DFT results

[DFT (r2SCAN)] alpha-quartz silicon dioxide (P3221), complex of a K interstitial defect and S incorporated on the O sublattice (remark: the host may rearrange around S_O–K_i(-1); the host may rearrange around K_i(-1)): binding energy (positive if they attract) (S_O(0) + K_i(-1) → S_O–K_i(-1)) = 0.60 eV
[hybrid DFT (HSE06)] monoclinic HfO2 (P21/c), S on O's site next to a vacancy of Hf (remark: S_O–v_Hf can rearrange into a lower defect; v_Hf(-4) may not be converged): binding energy (positive if they attract) (S_O(0) + v_Hf(-4) → S_O–v_Hf(-4)) = 1.95 eV
[DFT (r2SCAN)] CuAu-I ordered In0.5Ga0.5As, complex of Be incorporated on the Ga sublattice and Be incorporated on the Ga sublattice, ordered alloy (remark: Be_Ga–Be_Ga(-2) can rearrange into a lower defect): binding energy (positive if they attract) (Be_Ga(-1) + Be_Ga(-1) → Be_Ga–Be_Ga(-2)) = -0.29 eV
[hybrid DFT (HSE06)] α-aluminium oxide (R-3c), complex of an O vacancy defect and La incorporated on the Al sublattice (remark: a lower state of La_Al–v_O(+3) may be missing): binding energy (positive if they attract) (La_Al(+1) + v_O(+2) → La_Al–v_O(+3)) = 2.03 eV
[DFT (r2SCAN)] monoclinic gallia, complex of a H interstitial defect and an O vacancy defect (remark: the atom fills the vacancy): binding energy (positive if they attract) (v_O(0) + H_i(+1) → v_O–H_i(+1)) = 0.51 eV
[PBE0] BN (F-43m), Be on B's site next to a vacancy of B (remark: Be_B–v_B(-4) may not be converged; Be_B–v_B can rearrange into a lower defect; v_B(-3) may not be converged): binding energy (positive if they attract) (Be_B(-1) + v_B(-3) → Be_B–v_B(-4)) = -2.32 eV
[hybrid DFT (HSE06)] IGZO (InGaZnO4) (P2/m), complex of Si incorporated on the Ga sublattice and Al incorporated on the Ga sublattice, ordered alloy: binding energy (positive if they attract) (Al_Ga(0) + Si_Ga(+1) → Al_Ga–Si_Ga(+1)) = 0.04 eV
[hybrid DFT (HSE06)] MgO (Fm-3m), Na on Mg's site next to interstitial H: binding energy (positive if they attract) (Na_Mg(-1) + H_i(+1) → Na_Mg–H_i(0)) = 0.83 eV, binding energy (positive if they attract) (Na_Mg(-1) + H_i(-1) → Na_Mg–H_i(-2)) = -0.28 eV
[hybrid DFT (HSE06)] β-Si3N4 (P63/m), C on Si's site next to interstitial H: binding energy (positive if they attract) (C_Si(0) + H_i(+1) → C_Si–H_i(+1)) = 0.99 eV, binding energy (positive if they attract) (C_Si(0) + H_i(-1) → C_Si–H_i(-1)) = 1.89 eV, binding energy (positive if they attract) (C_Si(-2) + H_i(-1) → C_Si–H_i(-3)) = 1.32 eV
[hybrid DFT (HSE06)] 2H-molybdenum(IV) sulfide, complex of a H interstitial defect and Se incorporated on the S sublattice: binding energy (positive if they attract) (Fermi level at the valence band's top) = 0.07 eV, binding energy (positive if they attract) (Fermi level at mid-gap) = 0.07 eV, binding energy (positive if they attract) (Fermi level at the conduction band's bottom) = 0.03 eV, binding energy (positive if they attract) (between neutral defects) = 0.00 eV
[hybrid DFT (HSE06)] germanium (Ge), complex of a substitutional Bi atom and a substitutional Al atom: binding energy (positive if they attract) (Fermi level at the valence band's top) = 0.41 eV, binding energy (positive if they attract) (Fermi level at mid-gap) = 0.41 eV, binding energy (positive if they attract) (Fermi level at the conduction band's bottom) = 0.41 eV, binding energy (positive if they attract) (between neutral defects) = 1.15 eV
[hybrid DFT (HSE06)] wurtzite AlN (P63mc), Ca on Al's site next to Hf on Al's site: binding energy (positive if they attract) (Ca_Al(+1) + Hf_Al(+1) → Ca_Al–Hf_Al(+2)) = -0.09 eV, binding energy (positive if they attract) (Ca_Al(0) + Hf_Al(+1) → Ca_Al–Hf_Al(+1)) = 0.21 eV, binding energy (positive if they attract) (Ca_Al(-1) + Hf_Al(+1) → Ca_Al–Hf_Al(0)) = 0.61 eV, binding energy (positive if they attract) (Ca_Al(-1) + Hf_Al(0) → Ca_Al–Hf_Al(-1)) = 0.21 eV